DFT results

MnP-type RuAs was studied in HSE06, where its conventional cell volume (8 atoms) equals 119.3 Å³.
Ca₂NaKBr₆ [R3, rhombohedral] was studied in PBEsol+D3, where its unit-cell volume (hexagonal axes) equals 934.2 Å³ and its number of formula units Z equals 3.
Ga₄Ni₄Nb₃Ta [P4̄3m, cubic] was studied in SevenNet-l3i5 (machine-learned potential), where its cell volume equals 188.9 Å³, its number of formula units Z equals 1 and its volume per atom equals 15.74 Å³.
Al₄BP₅ [R3m, rhombohedral] was studied in PBEsol, where its unit-cell volume (hexagonal axes, 30 atoms) equals 561.2 Å³ and its volume per atom equals 18.71 Å³.
Within r2SCAN, Fe₂Ba₂O₅ [Pmma, orthorhombic] is found to have a cell volume V of 263.2 Å³ and a number of formula units Z of 2.
Y2O3 [P63/mmc] was studied in LDA, where its unit-cell volume (10 atoms) equals 145.5 Å³.
Within LDA, C₁₂H₈Br₂AuN₄ [P1̄, triclinic] is found to have a volume of the conventional unit cell of 302.7 Å³, a number of atoms in the cell of 27 and a volume per atom of 11.21 Å³.
AgLi₃Cl₄ [I4̄2m, tetragonal] was studied in HISS, where its cell volume V (16 atoms) equals 350.7 Å³.
Within PBE+D3(BJ), SbSI [Pnma] is found to have a conventional cell volume of 345.6 Å³ and a number of atoms in the cell of 12.
BaGeP₂ [I4̄2d, tetragonal] was studied in HSE06+D3, where its unit-cell volume equals 390.4 Å³ and its number of formula units Z equals 4.
Within MACE-MPA-0 (machine-learned potential), CrMo2CN2 [Imm2] is found to have a unit-cell volume of 117.7 Å³ and a number of atoms in the cell of 12.
PbCaZr2O6 [I-42m] was studied in MACE-MPA-0 (machine-learned potential), where its cell volume equals 282.2 Å³ and its number of formula units Z equals 2.
LaMg2AsS5 [P-1] was studied in r2SCAN+rVV10, where its cell volume V (Z = 4) equals 746.6 Å³ and its volume per atom equals 20.74 Å³.
Within SevenNet-0 (machine-learned potential), VTaSi₂AsP [P4mm, tetragonal] is found to have a cell volume V of 89.06 Å³ and a number of formula units Z of 1.
Within PBEsol, cubic Mn3Ga [Fm-3m] is found to have a unit-cell volume (Z = 4) of 185.5 Å³ and a volume per atom of 11.60 Å³.
Within vdW-DF-cx, TlOH [P3̄m1, trigonal] is found to have a unit cell volume of 103.0 Å³, a number of formula units Z of 2 and a volume per atom of 17.17 Å³.
AuAg₃La₂Si₄ [C222, orthorhombic] was studied in r2SCAN+SOC, where its cell volume V equals 393.0 Å³, its number of atoms in the cell equals 20 and its volume per atom equals 19.65 Å³.
Lu₂Si₂S₇ [C2/m, monoclinic] was studied in PBEsol, where its unit-cell volume (22 atoms) equals 506.4 Å³.
MoNbS₃Se [P3m1, trigonal] was studied in GFN1-xTB (tight binding) (remark: doubtful: it relaxed to a cell whose proportions differ from the given one's by over 8%), where its unit cell volume equals 103.8 Å³, its number of formula units Z equals 1 and its volume per atom equals 17.31 Å³.
Within B3LYP, CeCoIn5 [P4/mmm] is found to have a volume of the conventional unit cell (Z = 1) of 176.5 Å³.
Sn₂CdIr₆B₃ [P6̄2m, hexagonal] was studied in r2SCAN, where its unit cell volume (Z = 2) equals 357.6 Å³.
Within PBEsol, Ca2PdGa3Al4 [P-4m2] is found to have a unit cell volume of 191.5 Å³, a number of atoms in the cell of 10 and a volume per atom of 19.15 Å³.
Within MACE-MPA-0 (machine-learned potential), CuMg₃O₄ [Cm, monoclinic] is found to have a volume of the conventional unit cell (Z = 4) of 361.0 Å³ and a volume per atom of 11.28 Å³.
Within r2SCAN, Ti3Pd4 [Cmcm] is found to have a unit cell volume (28 atoms) of 432.3 Å³.
Within r2SCAN+D3(BJ)-ATM, La₃O₄Br [P4/mmm, tetragonal] is found to have a conventional cell volume of 158.5 Å³ and a number of formula units Z of 1.
Within PBEsol, AuAsTe [C2/m, monoclinic] is found to have a unit cell volume (Z = 4) of 292.7 Å³.
Within PBE, NbRuO₄ [Cmmm, orthorhombic] is found to have a unit cell volume (Z = 2) of 137.5 Å³ and a volume per atom of 11.45 Å³.
Within r2SCAN, Sn₄GeSe₆ [C2/m, monoclinic] is found to have a unit cell volume (22 atoms) of 586.9 Å³ and a volume per atom of 26.68 Å³.
Within r2SCAN+rVV10, NaRb₂Cs₃As₂ [P3m1, trigonal] is found to have a conventional cell volume (8 atoms) of 340.9 Å³.
Within LDA, In₃AlAs₄ [Cm, monoclinic] is found to have a volume of the unit cell of 417.6 Å³ and a number of formula units Z of 2.
Within r2SCANh, Sn₆RhBiGe₁₆O₄₈ [P1, triclinic] is found to have a unit cell volume of 945.4 Å³ and a number of atoms in the cell of 72.
PdTe₂ [Pnnm, orthorhombic] was studied in optB88-vdW, where its unit cell volume equals 164.0 Å³ and its number of atoms in the cell equals 6.